## triclinic Ag₂BaBr₈Ru (P1̄, #2), 99Ru Mössbauer parameters
r²SCAN+rVV10 results
Ru isomer shift δ (vs. Ru metal): -0.52 mm/s
electric quadrupole interaction parameter eQV_zz for ruthenium: 1.15 mm/s
principal EFG component V_zz at the Ru site: 14.8 ×10²¹ V/m²
Ru quadrupolar asymmetry parameter η_Q: 0.39

## Hf3Ru3GeSi2 (P-62m), 99Ru Mössbauer spectrum
r2SCAN meta-GGA results
Ru isomer shift δ (vs. Ru metal): -0.27 mm/s
electric quadrupole interaction parameter eQV_zz for ruthenium: 0.30 mm/s
principal EFG component V_zz at the Ru site: 3.82 ×10²¹ V/m²
Ru quadrupolar asymmetry parameter η_Q: 0.16

## ScNiRuAl (F-43m), 99Ru Mössbauer spectrum
r2SCAN meta-GGA results
Ru isomer shift δ (vs. Ru metal): -0.31 mm/s
electric quadrupole interaction parameter eQV_zz for ruthenium: 0.00 mm/s

## monoclinic Mn₃Nb₂Ru (C2/m, #12), 99Ru Mössbauer parameters
r2SCAN meta-GGA results
Ru isomer shift δ (vs. Ru metal): 0.21 mm/s
electric quadrupole interaction parameter eQV_zz for ruthenium: -0.09 mm/s
principal EFG component V_zz at the Ru site: -1.14 ×10²¹ V/m²
Ru quadrupolar asymmetry parameter η_Q: 0.16

## CoTiRuO6 (P-31c), 99Ru Mössbauer spectrum
r2SCAN meta-GGA results
Ru isomer shift δ (vs. Ru metal): 0.14 mm/s
electric quadrupole interaction parameter eQV_zz for ruthenium: 0.28 mm/s
principal EFG component V_zz at the Ru site: 3.59 ×10²¹ V/m²
Ru quadrupolar asymmetry parameter η_Q: 0.00

## Zr2RuRh (P4/mmm), 99Ru Mössbauer spectrum
r2SCAN meta-GGA results
Ru isomer shift δ (vs. Ru metal): -0.01 mm/s
electric quadrupole interaction parameter eQV_zz for ruthenium: -0.16 mm/s
principal EFG component V_zz at the Ru site: -2.01 ×10²¹ V/m²
Ru quadrupolar asymmetry parameter η_Q: 0.00

## cubic CuNiRuSi (F4̄3m, #216), 99Ru Mössbauer parameters
r2SCAN meta-GGA results
Ru isomer shift δ (vs. Ru metal): -0.39 mm/s
electric quadrupole interaction parameter eQV_zz for ruthenium: 0.00 mm/s

## tetragonal Ni₃RuY₄ (P4/mmm, #123), 99Ru Mössbauer parameters
r2SCAN meta-GGA results
Ru isomer shift δ (vs. Ru metal): -0.10 mm/s
electric quadrupole interaction parameter eQV_zz for ruthenium: 0.30 mm/s
principal EFG component V_zz at the Ru site: 3.82 ×10²¹ V/m²
Ru quadrupolar asymmetry parameter η_Q: 0.00

## Rb3RuOF5 (I4mm), 99Ru Mössbauer spectrum
r2SCAN meta-GGA results
Ru isomer shift δ (vs. Ru metal): -0.43 mm/s
electric quadrupole interaction parameter eQV_zz for ruthenium: 0.50 mm/s
principal EFG component V_zz at the Ru site: 6.44 ×10²¹ V/m²
Ru quadrupolar asymmetry parameter η_Q: 0.00

## rhombohedral potassium hexafluororuthenate(V) (KRuF₆) (R3̄m, #166), 99Ru Mössbauer parameters
r2SCAN meta-GGA results
Ru isomer shift δ (vs. Ru metal): 0.09 mm/s
electric quadrupole interaction parameter eQV_zz for ruthenium: -0.05 mm/s
principal EFG component V_zz at the Ru site: -0.66 ×10²¹ V/m²
Ru quadrupolar asymmetry parameter η_Q: 0.01

## Y4Ru2Ag (R-3m), 99Ru Mössbauer spectrum
r2SCAN meta-GGA results
Ru isomer shift δ (vs. Ru metal): 0.18 mm/s
electric quadrupole interaction parameter eQV_zz for ruthenium: 0.08 mm/s
principal EFG component V_zz at the Ru site: 1.05 ×10²¹ V/m²
Ru quadrupolar asymmetry parameter η_Q: 0.00

## Th2MgRuTl (P21/m), 99Ru Mössbauer spectrum
r2SCAN meta-GGA results
Ru isomer shift δ (vs. Ru metal): 0.23 mm/s
electric quadrupole interaction parameter eQV_zz for ruthenium: -1.41 mm/s
principal EFG component V_zz at the Ru site: -18.2 ×10²¹ V/m²
Ru quadrupolar asymmetry parameter η_Q: 0.32

## monoclinic In₅Ru₂Sc₄ (P2/m, #10), 99Ru Mössbauer parameters
r2SCAN meta-GGA results
Ru isomer shift δ (vs. Ru metal): -0.08 mm/s
electric quadrupole interaction parameter eQV_zz for ruthenium: -0.61 mm/s
principal EFG component V_zz at the Ru site: -7.86 ×10²¹ V/m²
Ru quadrupolar asymmetry parameter η_Q: 0.59

## LaRuBN (P4/nmm), 99Ru Mössbauer spectrum
r2SCAN meta-GGA results
Ru isomer shift δ (vs. Ru metal): -0.03 mm/s
electric quadrupole interaction parameter eQV_zz for ruthenium: 0.71 mm/s
principal EFG component V_zz at the Ru site: 9.14 ×10²¹ V/m²
Ru quadrupolar asymmetry parameter η_Q: 0.00

## hexagonal Nb₃RuS₆ (P6₃22, #182), 99Ru Mössbauer parameters
r2SCAN meta-GGA results
Ru isomer shift δ (vs. Ru metal): -0.65 mm/s
electric quadrupole interaction parameter eQV_zz for ruthenium: 0.29 mm/s
principal EFG component V_zz at the Ru site: 3.69 ×10²¹ V/m²
Ru quadrupolar asymmetry parameter η_Q: 0.00

## La2RuSi2 (C2/m), 99Ru Mössbauer spectrum
r2SCAN meta-GGA results
Ru isomer shift δ (vs. Ru metal): -0.29 mm/s
electric quadrupole interaction parameter eQV_zz for ruthenium: -0.26 mm/s

## RuSi (C2/m), 99Ru Mössbauer spectrum
r2SCAN meta-GGA results
Ru isomer shift δ (vs. Ru metal): -0.37 mm/s
electric quadrupole interaction parameter eQV_zz for ruthenium: -0.67 mm/s
principal EFG component V_zz at the Ru site: -8.61 ×10²¹ V/m²
Ru quadrupolar asymmetry parameter η_Q: 0.16

## trigonal CaMnO₆Ru (P312, #149), 99Ru Mössbauer parameters
r2SCAN meta-GGA results
Ru isomer shift δ (vs. Ru metal): 0.28 mm/s
electric quadrupole interaction parameter eQV_zz for ruthenium: -0.05 mm/s
principal EFG component V_zz at the Ru site: -0.60 ×10²¹ V/m²
Ru quadrupolar asymmetry parameter η_Q: 0.00

## rhombohedral KLi₆O₆Ru (R3̄m, #166), 99Ru Mössbauer parameters
r2SCAN meta-GGA results
Ru isomer shift δ (vs. Ru metal): 0.04 mm/s
electric quadrupole interaction parameter eQV_zz for ruthenium: 0.12 mm/s
principal EFG component V_zz at the Ru site: 1.53 ×10²¹ V/m²
Ru quadrupolar asymmetry parameter η_Q: 0.00